First-principles data

| Formula | Symmetry | Theory | Remark | Result |
|---|---|---|---|---|
| HfRuP | Pnma | r²SCAN | - | conventional cell volume 178.7 Å³; number of formula units Z 4 |
| NaLiO | F4̄3m | PET-OMAD-S (machine-learned potential) | - | conventional cell volume 137.6 Å³; number of formula units Z 4 |
| rock-salt InSe | Fm3̄m | PET-OMat-S (machine-learned potential) | - | conventional cell volume 208.4 Å³; number of formula units Z 4 |
| FeCoPt6 | I4/mmm | r²SCAN | - | conventional cell volume (Z = 2) 232.4 Å³ |
| Ti₂CuAl | Pmmm | EAM (force field) | doubtful: it relaxed to a cell whose proportions differ from the given one's by over 8% | conventional cell volume (Z = 1) 64.23 Å³ |
| SnCd3SSe3 | R3m | PET-OMat-S (machine-learned potential) | - | conventional cell volume (hexagonal axes) 576.1 Å³; number of atoms in the cell 24; volume per atom 24.00 Å³ |
| RhPt₃ | I4/mmm | vdW-DF2 | - | conventional cell volume 134.8 Å³; number of formula units Z 2 |
| ikunolite (Bi₄S₃) | - | r²SCAN | - | conventional cell volume (hexagonal axes) 634.0 Å³; number of formula units Z 3; volume per atom 30.19 Å³ |
| Ca3GaAl | Cmcm | r²SCAN | - | conventional cell volume (Z = 4) 569.0 Å³; volume per atom 28.45 Å³ |
| TiVCo₂ | Pmm2 | SevenNet-0 (machine-learned potential) | - | conventional cell volume 49.98 Å³; number of formula units Z 1 |
| IrCu11 | P-62m | PBEsol | - | conventional cell volume 140.1 Å³; number of formula units Z 1 |
| CsLiSe | P2₁/m | HSE06 | - | conventional cell volume 235.6 Å³; number of formula units Z 2; volume per atom 39.27 Å³ |
| Cu₃FeS₈ | R3̄ | PBE | - | conventional cell volume (hexagonal axes) 558.0 Å³; number of formula units Z 3 |
| Ca5Pd | P-62m | LDA | - | conventional cell volume (Z = 1) 179.1 Å³; volume per atom 29.85 Å³ |
| Ta₃Ti₃N₄ | P4mm | PET-OMat-S (machine-learned potential) | - | conventional cell volume (Z = 1) 119.8 Å³ |
| MgAl2Se4 | Pm | r2SCAN+rVV10 | - | conventional cell volume 176.3 Å³; number of formula units Z 1 |